Simulation summary

r2SCAN+rVV10 gives Pb2Cd3Cl2F8 (space group I4/mmm) a net moment of 0.00 μB/formula unit.
r2SCAN meta-GGA gives beta-Ga2O3 a net moment of 0.00 μB/formula unit.
r2SCAN+U gives LiZn5Ni24O30 (space group C2/m) a net moment of 0.28 μB/formula unit.
r2SCAN+rVV10 predicts that Pd5Te3 (space group Cmcm) has a net moment of 0.00 μB/formula unit.
r2SCAN+U gives CuMnSiO4 (space group Pnma) (remark: the magnetic order is undecided) a net moment of 4.00 μB/formula unit.
DFT (PBE) gives MgMn6Sn6 (space group P6/mmm) (remark: other calculations of this phase find no net moment) a net moment of 14.10 μB/formula unit.
r2SCAN+U predicts that NaCa7Ni15O20(PO6)(O2)7 (space group Pm) (remark: the magnetic order is undecided) has a net moment of 18.27 μB/formula unit.
r2SCAN meta-GGA gives GaGeO3 (space group P-31m) a net moment of 0.00 μB/formula unit.